Simulation summary

We ran HSE03 on LaOsSi3 (Fmm2, orthorhombic) and found that its calculated energy band gap is 0.00 eV.